When BiLiCl6 (P312) is calculated with HSE, the volume is 26.3 Å³/atom. We ran rev-vdW-DF2 on Al3In3S2Te4 (Cm) and found that its volume is 31.0 Å³/atom.